orthorhombic CsPbBr3 [Pnma, orthorhombic]
functional: SOGGA11-X
lowest photon energy hν with α ≥ 10 μm⁻¹: 6.092 eV
power reflection coefficient at 589 nm: 9.104 %
real refractive index (589 nm): 1.864
k at 589 nm: 0.000
real refractive index (193 nm): 2.907
k at 193 nm: 0.542

Ba2AlO4 [I4/mmm, tetragonal]
functional: PBEsol
computed Eg: 0.00 eV

PdSnS4 [P2/m, monoclinic]
functional: r2SCAN+rVV10
hole effective mass mh* at 3° from [001]: 0.33 m₀
hole mass 3° off the bc-plane normal: 2.1 m₀
hole effective mass along the b axis: 2.4 m₀

TiNbCo [Cmcm, orthorhombic]
functional: r²SCAN
volume scaling exponent of the magnetic moment: 1.65
bulk modulus B: 164 GPa